## Nb4Ir5 (I4/mmm, #139)
HSE06 results
unit cell volume: 281.2 Å³
number of formula units Z: 2

## chalcopyrite CuGaS2
HSE06 results
unit cell volume: 302.6 Å³
number of formula units Z: 4
volume per atom: 18.91 Å³

## monoclinic ThC2
revTPSS results
unit cell volume: 184.7 Å³
number of formula units Z: 4
volume per atom: 15.39 Å³

## LiGaSSe (Cm, #8)
rVV10 results
unit cell volume (Z = 4): 332.3 Å³
volume per atom: 20.77 Å³